First-principles data

Formula & Symmetry & Theory & Depth of the other spin channel's band edge below the valence band maximum [eV] & E_CBM(opposite spin) − E_CBM [eV] \\
\hline
Rb3Sc2USe6 & C2/m & r²SCAN+rVV10 & 1.93 & 0.16 \\
ZrMoO4 & I41/amd & r²SCAN+U & 0.56 & 0.51 \\
C24H38N4NiO4P2S4 & P-1 & r²SCAN+rVV10 & 0.60 & 0.02 \\
triclinic SmMn(SeO3)2Cl & P-1, triclinic & r²SCAN+U & 0.92 & 0.01 \\
monoclinic Na2Cu(CO3)(SO4) & P21/m, monoclinic & r²SCAN+U & 0.34 & 2.81 \\
GdLu3S6 & P21/m & DFT-r2SCAN & 0.01 & 0.19 \\
tetragonal Sr2NiF6 & P42/mnm, tetragonal & r²SCAN+U & 0.26 & 0.16 \\
monoclinic trivanadium pentoxide (V3O5) & P2/c, monoclinic & r²SCAN+U & 2.46 & 0.82 \\